DFT results

formula	space group	case	theory	remark	result	measured
CrAl4C4	P63/mmc	-	r2SCAN meta-GGA	-	density 3.42 g/cm³; energy above competing phases 127 meV/atom; cohesive energy 5.42 eV/atom; states at Fermi level 0.14 per eV per atom	-
monoclinic MnZr3N5	C2/m, monoclinic	-	r2SCAN meta-GGA	-	density 6.35 g/cm³; energy above competing phases 37 meV/atom; cohesive energy 6.41 eV/atom; states at Fermi level 0.09 per eV per atom	-
triclinic Ba2Ru7O18	P-1, triclinic	-	r²SCAN+U	-	density 6.43 g/cm³; energy above competing phases 14 meV/atom	-
monoclinic Ba2Ti3O8	C2/m, monoclinic	-	r2SCAN meta-GGA	-	density 4.83 g/cm³; energy above competing phases 77 meV/atom; cohesive energy 6.45 eV/atom	Ba2Ti3O8 (phase not stated): density 5.91 g/cm³
tetragonal Co7Ni2Al	P4/mmm, tetragonal	-	r2SCAN meta-GGA	-	density 8.32 g/cm³; energy above competing phases 46 meV/atom; cohesive energy 4.71 eV/atom; states at Fermi level 0.73 per eV per atom	-
ZrO2–Al2O3 glass (86.4 mol% ZrO2, 13.6 mol% Al2O3)	-	-	r²SCAN+rVV10	a learned potential made the glass	density 5.037 g/cm³; Young's modulus 133.440 GPa; mean coordination of the cations 6.083; mean bond length 2.077 Å; formation energy -3.556 eV/atom	-
hexagonal Pt3Zn5Sn2	P6_3/mmc, hexagonal	-	r2SCAN meta-GGA	-	density 11.28 g/cm³; energy above competing phases 41 meV/atom; cohesive energy 3.54 eV/atom; states at Fermi level 0.24 per eV per atom	-
amorphous TiO2–La2O3–Bi2O3 (57.1 mol% TiO2, 26.4 mol% La2O3, 16.4 mol% Bi2O3)	-	-	r²SCAN+rVV10	a learned potential made the glass	density 6.117 g/cm³; Young's modulus 75.129 GPa; mean coordination of the cations 6.041; mean bond length 2.263 Å; formation energy -3.089 eV/atom	-
Al2O3–WO3 glass (73.9 mol% Al2O3, 26.1 mol% WO3)	-	-	r²SCAN+rVV10	a learned potential made the glass	density 4.07 g/cm³	-
Re2BrCl7	P2/c	-	r²SCAN+rVV10	-	density 4.77 g/cm³; energy above competing phases -1 meV/atom; cohesive energy 3.50 eV/atom	-
tetragonal CdZn3O4	P-4m2, tetragonal	-	r2SCAN meta-GGA	-	density 6.047 g/cm³; mean distance to the nearest neighbour 2.003 Å; lattice constant a 3.290 Å; lattice constant c 9.453 Å; mean distance from the O site to its 4 nearest neighbours 2.029 Å	-
trigonal CoTi2WN5	P3m1, trigonal	-	r2SCAN meta-GGA	-	density 7.18 g/cm³; cohesive energy 5.89 eV/atom; states at Fermi level 0.49 per eV per atom	-
tetragonal TlAgTe	I4/m, tetragonal	-	r²SCAN+rVV10	-	density 8.23 g/cm³; energy above competing phases 11 meV/atom; cohesive energy 2.91 eV/atom	-
orthorhombic Zn3HfO5	Pca2_1, orthorhombic	-	r2SCAN meta-GGA	-	density 7.32 g/cm³; energy above competing phases 37 meV/atom; cohesive energy 5.10 eV/atom	-
Mo2N	Pmmn	-	r2SCAN meta-GGA	-	density 9.53 g/cm³; cohesive energy 5.71 eV/atom; states at Fermi level 0.332 per eV per atom	Mo2N (fcc, Fm-3m): density 9.46 g/cm³
Pt3Te8	P-3m1	-	r2SCAN meta-GGA	-	density 8.99 g/cm³; energy above competing phases 83 meV/atom; cohesive energy 3.47 eV/atom; states at Fermi level 0.56 per eV per atom	-
tetragonal Na2MgI4	I4/mmm, tetragonal	-	r2SCAN meta-GGA	-	density 3.542 g/cm³; mean distance to the nearest neighbour 2.920 Å; lattice constant a 5.825 Å; lattice constant c 15.97 Å; mean distance from the Na site to its 9 nearest neighbours 3.794 Å	-
orthorhombic C6H6CuN5	Pmmn, orthorhombic	-	r²SCAN+rVV10	elastically unstable	density 1.70 g/cm³	-
Ag5Te70Se25 glass (at.%)	-	-	r²SCAN+rVV10	a learned potential made the glass	density 5.738 g/cm³; Young's modulus 20.695 GPa; mean coordination 2.573; mean bond length 2.768 Å; formation energy 0.101 eV/atom	-
rhombohedral GaBSb2	R3m, rhombohedral	-	DFT (PBEsol)	-	density 5.878 g/cm³; mean distance to the nearest neighbour 2.371 Å; lattice constant a 3.987 Å; lattice constant c 19.95 Å; mean distance from the Ga site to its 4 nearest neighbours 2.559 Å	-
rhombohedral SrSiO3	R-3m, rhombohedral	-	HSE06 hybrid DFT	-	density 5.090 g/cm³; mean distance to the nearest neighbour 1.957 Å; lattice constant a 5.317 Å; lattice constant c 19.63 Å; mean distance from Sr to its 12 nearest neighbours 2.704 Å	SrSiO3 (hexagonal SrSiO3): density 3.65 g/cm³ (single crystal)
(Nb2O5)0.504(TiO2)0.301(PbO)0.195 glass	-	-	r²SCAN+rVV10	a learned potential made the glass	density 4.735 g/cm³; Young's modulus 69.741 GPa; mean coordination of the cations 5.632; mean bond length 2.034 Å; formation energy -2.814 eV/atom	-
tetragonal YZr2N3	P4/nmm, tetragonal	-	r2SCAN meta-GGA	-	density 6.76 g/cm³; energy above competing phases 46 meV/atom; cohesive energy 6.90 eV/atom; states at Fermi level 0.28 per eV per atom	-
hexagonal Sc2GeTe	P6_3/mmc, hexagonal	spin polarization neglected	r²SCAN+rVV10	-	density 5.20 g/cm³; cohesive energy 4.96 eV/atom; states at Fermi level 0.154 per eV per atom	-